Calculated properties

We ran r2SCAN meta-GGA on MnNi₃Ga₂ in P-3m1 and found that its cell volume is 71.94 Å³, its number of formula units Z is 1 and its volume per atom is 11.99 Å³. We ran PET-OMat-S (machine-learned potential) on PuGa in I4/mmm and found that its cell volume (16 atoms) is 348.7 Å³. We ran r²SCANh on TlTaO₄ in P2/c and found that its cell volume is 152.5 Å³, its number of atoms in the cell is 12 and its volume per atom is 12.71 Å³. When RbLiHgF₆ in P312 is calculated with LDA+U, the cell volume (Z = 1) is 143.1 Å³. When V₄PbC₂As in P-6m2 is calculated with r²SCAN-L, the cell volume is 104.7 Å³ and the number of atoms in the cell is 8. We ran GGA-PBE on SiO₂ in Fd-3m and found that its cell volume is 415.4 Å³, its number of formula units Z is 8 and its volume per atom is 17.31 Å³. When In₅AsSb₄ in I-4m2 is calculated with GGA-PBEsol, the cell volume (20 atoms) is 665.7 Å³. We ran DFT-LDA on β-CoAl and found that its cell volume is 21.77 Å³ and its number of formula units Z is 1. We ran HSE06 hybrid DFT on orthorhombic Lu₂Mo₃O₁₂ and found that its cell volume (68 atoms) is 1378 Å³. We ran DFT-LDA on CaCdPF in P4/nmm and found that its cell volume (8 atoms) is 137.1 Å³. When ScHfRhPd in F-43m is calculated with r2SCAN meta-GGA, the cell volume is 279.4 Å³ and the number of atoms in the cell is 16. We ran r²SCAN+U on MnCrF₅ in C2/c and found that its cell volume is 362.0 Å³, its number of formula units Z is 4 and its volume per atom is 12.93 Å³. We ran HSE06 hybrid DFT on CuAlCl₄ in I-4 and found that its cell volume is 327.3 Å³ and its number of atoms in the cell is 12. We ran r²SCAN+rVV10 on Hg(NO3)2 in Ccce and found that its cell volume is 386.3 Å³ and its number of formula units Z is 4. When LiCoMnO4 in P4122 is calculated with r²SCAN+U, the cell volume is 259.6 Å³ and the number of formula units Z is 4. We ran PET-OMat-S (machine-learned potential) on VSnO₄ in Cmmm and found that its cell volume (Z = 2) is 137.4 Å³. When La₇Rh₅In₆Ge₃ in P-6 is calculated with r2SCAN meta-GGA, the cell volume is 508.2 Å³, the number of formula units Z is 1 and the volume per atom is 24.20 Å³. We ran LAK on AgSnSb in P3m1 and found that its cell volume is 86.62 Å³ and its number of atoms in the cell is 3. When NiMn(PO₄)F in C2/c is calculated with PBE+U, the cell volume is 390.4 Å³ and the number of atoms in the cell is 32. When Ba2BiSbO6 in R-3 is calculated with HSE06 hybrid DFT, the cell volume (hexagonal axes, Z = 3) is 468.6 Å³ and the volume per atom is 15.62 Å³. We ran HSE06 hybrid DFT on LaPt₃Al₂ in P6/mmm and found that its cell volume (Z = 1) is 108.3 Å³. When Nb8B8O31S in Cm is calculated with r²SCANh, the cell volume is 867.8 Å³ and the number of formula units Z is 2. When B11 ZrAg in P4/nmm is calculated with GGA-PBEsol, the cell volume is 77.51 Å³, the number of formula units Z is 2 and the volume per atom is 19.38 Å³. When HfTi₂TaN₄ in P2/m is calculated with GGA-PBE, the cell volume (8 atoms) is 83.82 Å³ and the volume per atom is 10.48 Å³. We ran TM on SrPdP in P6₃/mmc and found that its cell volume is 129.7 Å³ and its number of atoms in the cell is 6. We ran r2SCAN meta-GGA on K₂ZnFeO₄ in I-4 and found that its cell volume (Z = 2) is 235.7 Å³ and its volume per atom is 14.73 Å³. When Hf₄IrAs in P4/mcc is calculated with r2SCAN meta-GGA, the cell volume (Z = 2) is 233.8 Å³. We ran MACE-MPA-0 (machine-learned potential) on SnGe₇Si₄ in P1 and found that its cell volume (12 atoms) is 277.7 Å³. We ran r2SCAN meta-GGA on Tm₃AlS₆ in R-3 and found that its cell volume (hexagonal axes, 30 atoms) is 687.6 Å³. When PtGaO₂ in R-3m is calculated with r2SCAN meta-GGA, the cell volume (hexagonal axes, Z = 3) is 134.4 Å³ and the volume per atom is 11.20 Å³. When NaYMg₂Cd₄Te₈ in P-3m1 is calculated with r²SCAN+rVV10, the cell volume (Z = 1) is 537.9 Å³ and the volume per atom is 33.62 Å³. When B2 CsAu is calculated with BEEF-vdW, the cell volume (Z = 1) is 90.62 Å³.